monoclinic Co3PdNi4 [C2/m], at 2.5 GPa by DFT (PBEsol) -> calculated band gap 0.00 eV
hexagonal InGaO3 by HSE06 hybrid DFT -> net magnetic moment 0.00 μB/atom